DFT results

When HfMn6Sn6 in No. 191 is calculated with DFT-r2SCAN, the enthalpy of formation is -0.10 eV per atom.

When MnCo3Ga2 in No. 164 (at a pressure of 6 GPa) is calculated with DFT-PBEsol, the density of states within about 0.4 eV of the Fermi energy is 0.636 states/eV per atom, the DOS spin polarization near EF is 44.36 % and the largest local magnetic moment (spin contribution) is 2.642 μB.